{"formula": "PdPb2", "sg": "I4/mcm", "xc": "r2SCAN", "field gradient Vzz (Pd) [×10²¹ V/m²]": -4.54, "field gradient's asymmetry (Pd)": 0.00, "quadrupole coupling size (Pd) [MHz]": 72.4, "highest NQR line (Pd) [MHz]": 21.7, "field gradient Vzz (Pb) [×10²¹ V/m²]": -11.1, "field gradient's asymmetry (Pb)": 1}
{"formula": "BaZn2Al2", "sg": "I4/mmm", "xc": "r2SCAN", "field gradient Vzz (Ba) [×10²¹ V/m²]": 3.07, "field gradient's asymmetry (Ba)": 0.00, "quadrupole coupling size (Ba) [MHz]": 17.5, "highest NQR line (Ba) [MHz]": 8.75, "field gradient Vzz (Zn) [×10²¹ V/m²]": -2.21, "field gradient's asymmetry (Zn)": 0.00}
{"formula": "NaCrSi2O6 pyroxene", "xc": "r2SCAN+U", "field gradient Vzz (Na) [×10²¹ V/m²]": 1.33, "field gradient's asymmetry (Na)": 0.18, "quadrupole coupling size (Na) [MHz]": 3.35, "highest NQR line (Na) [MHz]": 1.68, "field gradient Vzz (Cr) [×10²¹ V/m²]": 0.77, "field gradient's asymmetry (Cr)": 0.12}
{"formula": "Cd(BF4)I", "sg": "C2/m", "xc": "r2SCAN+rVV10", "field gradient Vzz (I) [×10²¹ V/m²]": -47.1, "field gradient's asymmetry (I)": 0.31, "quadrupole coupling size (I) [MHz]": 784, "highest NQR line (I) [MHz]": 231}